Simulation summary

Task: estimate the DFT-r2SCAN result for Ba₂PdCuSn₄ (Amm2).
Answer: EFG tensor eigenvalue Vzz for Pd -2.50 ×10²¹ V/m², asymmetry parameter of the electric field gradient at Pd 0.31, abs(CQ) for Pd 39.9 MHz, Pd NQR frequency ν_NQR (highest line) 11.7 MHz, EFG tensor eigenvalue Vzz for Cu 1.40 ×10²¹ V/m² and asymmetry parameter of the electric field gradient at Cu 0.08

Task: estimate the DFT-r2SCAN result for a neutral Sr vacancy (VSr) (site 3 of 3) in BaSr₃Zn₂ (C2/m) (36-atom cell).
Answer: average outward displacement of the defect's nearest neighbors -0.025 Å and maximum atomic displacement in the host lattice 0.254 Å